When tetragonal SrLaBi [I4/mmm] is calculated with r2SCAN+rVV10, the interband contribution to ε_2 at 0.5 eV is 15, the interband contribution to ε_2 at 0.75 eV is 12, the interband contribution to ε_2 at 1 eV is 11, the interband contribution to ε_2 at 1.25 eV is 6.7, the interband contribution to ε_2 at 1.5 eV is 6.7 and the interband contribution to ε_2 at 2 eV is 8.6. We ran Boltzmann equation in r2SCAN+U on Cu2Nb2O7 [P-1] and found that its wave-like tunneling fraction of the lattice thermal conductivity at 300 K from the Boltzmann transport equation with r2SCAN+U is 29.78 % and its r2SCAN+U BTE mode-averaged phonon linewidth normalized by frequency at 300 K is 4.00 %. When monoclinic Cr2MoO8 [Cm] is calculated with r2SCAN+U+rVV10, the elastic modulus c46 is -2.2 GPa. When monoclinic Ba2GeO4 [P21/c] is calculated with r2SCAN (remark: without LO-TO splitting), the highest phonon wavenumber at q = 0 (without LO–TO splitting) is 763 1/cm.